Computed values

Cd3 S4 Zn1 (P-43m), In replacing Cd (In<sub>Cd</sub>), in the growth regime where the defect forms most readily
functional: r2SCAN with HSE06 band edges
formation energy for E<sub>F</sub> in the middle of the band gap: -0.55 eV

ZnBe3Se4 (P-43m), Zn on Be's site, in the growth that favours it most
functional: r2SCAN with HSE06 band edges
formation energy for E<sub>F</sub> in the middle of the band gap: 0.08 eV

Mo3 O12 Y2 (Pba2), Zr replacing Y (Zr<sub>Y</sub>), 4c site (0.19, 0.5, 0.47), most favorable growth conditions for this defect
functional: r2SCAN with HSE06 band edges
remark: further charges may be stable
formation energy for E<sub>F</sub> in the middle of the band gap: -0.14 eV

Na1 Se2 Sm1 (R-3m), Mg replacing Na (Mg<sub>Na</sub>), in the growth regime where the defect forms most readily
functional: r2SCAN+rVV10 with HSE06 band edges
formation energy for E<sub>F</sub> in the middle of the band gap: -0.54 eV